First-principles data

crystal, symmetry, theory, result
RbLiCrO4, "P31c, #159", the Bethe-Salpeter equation (on r2SCAN's bands), E_b^BSE (lowest singlet exciton) 3.188 eV; energy separation from S_1 to the first bright excitonic state 442 meV; energy spacing from the lowest singlet exciton (S_1) to the first nondark one 442 meV; total oscillator strength per unit volume of the lowest-energy bright exciton 0.21 per nm³; lowest bright exciton oscillator strength for optimally polarised light 0.6 per nm³; energy of the lowest singlet exciton relative to the lowest triplet 488.5 meV
S-doped Al44Ga4N48, -, "VASP (PBEsol, Makov-Payne)", energy depth of the (+/−) defect level -0.160 eV; optical ionisation energy (E_opt) 0.793 eV